DFT results

r2SCAN with spin–orbit coupling gives C4H16As2N2O8 in P21/c a valence-band spin-splitting energy of 0.00 meV, a valence-band linear Rashba/Dresselhaus spin-splitting coefficient of 0.00 eV Å, a spin splitting of the conduction band of 0.00 meV and a conduction-band spin-splitting coefficient α of 0.00 eV Å.

r2SCAN with spin–orbit coupling gives beta-SbO2 in C2/c a valence-band spin-splitting energy of 0.00 meV, a valence-band linear Rashba/Dresselhaus spin-splitting coefficient of 0.00 eV Å, a spin splitting of the conduction band of 0.00 meV and a conduction-band spin-splitting coefficient α of 0.00 eV Å.